Computed values

r2SCAN+rVV10 run on MgGeP2 (space group I-42d) finished: net magnetic moment per f.u. = 0.00 μB
r2SCAN+rVV10 run on CdSnGeAsP (space group P1) finished: net magnetic moment per f.u. = 0.00 μB
r2SCAN run on hexagonal Re2FePd (space group P-6m2) finished: net magnetic moment per f.u. = 0.00 μB
r2SCAN run on monoclinic IrNi5 (space group C2/m) finished: net magnetic moment per f.u. = 4.82 μB
PBE run on rhombohedral Mn3SO6 (space group R-3) (remark: not the ground state) finished: net magnetic moment per f.u. = 14.99 μB
PBE run on NiWO4 (space group P42/m) finished: net magnetic moment per f.u. = 0.00 μB
r2SCAN run on monoclinic lithium uranate (Li2UO4) (space group C2/m) finished: net magnetic moment per f.u. = 0.00 μB
PBE run on tetragonal vanadium sesquioxide (V2O3) (space group I41/amd) finished: net magnetic moment per f.u. = 4.0 μB
r2SCAN+rVV10 run on trigonal HgTi2Si2N5 (space group P-3m1) finished: net magnetic moment per f.u. = 0.00 μB
r2SCAN run on Hf2SnC MAX phase (space group P63/mmc) finished: net magnetic moment per f.u. = 0.00 μB
PBEsol+SOC run on trigonal SnV2S5Te (space group P3m1) (remark: another spin order may be lower) finished: net magnetic moment per f.u. = 1.47 μB
r2SCAN run on monoclinic Ti8Sn2Bi (space group C2/m) finished: net magnetic moment per f.u. = 0.00 μB
HSE06 run on monoclinic Ag2HgGeSeS3 (space group Cm) finished: net magnetic moment per f.u. = 0.00 μB
mBEEF run on tetragonal Fe2CrCSn (space group P4/mmm) (remark: another spin order may be lower) finished: net magnetic moment per f.u. = 6.40 μB
r2SCAN run on monoclinic MnFe2Pd6 (space group C2/m) finished: net magnetic moment per f.u. = 12.62 μB
r2SCAN+SOC run on cubic copper aluminate (CuAl2O4) (space group Fd-3m) finished: net magnetic moment per f.u. = 1.00 μB
r2SCAN run on Cr3Si-type Mo3Sn finished: net magnetic moment per f.u. = 0.00 μB
r2SCANh run on Na2Nb4O11 (space group R3c) finished: net magnetic moment per f.u. = 0.00 μB
r2SCAN+U run on tetragonal LiVPO4 (space group P4122) finished: net magnetic moment per f.u. = 0.00 μB
r2SCAN run on YZr3In2 (space group P4/mmm) (remark: the magnetic order is undecided) finished: net magnetic moment per f.u. = 0.13 μB
r2SCAN+U run on Lu2Co(SeO4)2(TeO3)2 (space group P-1) (remark: the magnetic order is undecided) finished: net magnetic moment per f.u. = 3.00 μB
HSE06 run on cubic SrRuO3 (space group Pm-3m) (remark: not the ground state) finished: net magnetic moment per f.u. = 2.00 μB
HSE06 run on cubic Ga3AlP4 (space group P-43m) finished: net magnetic moment per f.u. = 0.00 μB
mBJ run on trigonal Rb2AgCrI6 (space group P-3m1) (remark: another spin order may be lower) finished: net magnetic moment per f.u. = 3.0 μB